Computed values

Crystal  Space group  System  Theory  Heat-carrier mean free path (median) [nm]  Median phonon group velocity (heat-carrying modes) [km s⁻¹]  Median relaxation time τ of the heat carriers [ps]
rhombohedral HgGa4Sb4Te  No. 160  absolute temperature 300 K  r2SCAN+rVV10  24  1.7  14